beta-silicon nitride, substitutional carbon on the nitrogen site next to substitutional titanium on the silicon site
functional: HSE06
total magnetisation (charge state +1): 0 Bohr magnetons
total magnetisation (charge state 0): 1 Bohr magnetons
total magnetisation (charge state -1): 0 Bohr magnetons
total magnetisation (charge state -2): 1 Bohr magnetons

diamond cubic silicon, carbon at a substitutional site next to interstitial fluorine
functional: HSE06
total magnetisation (charge state +1): 0 Bohr magnetons
total magnetisation (charge state -1): 0 Bohr magnetons

ordered Hf0.5Zr0.5O2 (space group Pc), substitutional tantalum on the hafnium site next to interstitial hydrogen, alloy in an ordered configuration
functional: HSE06
total magnetisation (charge state +2): 0 Bohr magnetons
total magnetisation (charge state 0): 0 Bohr magnetons
total magnetisation (charge state -1): 1 Bohr magnetons
total magnetisation (charge state -2): 0 Bohr magnetons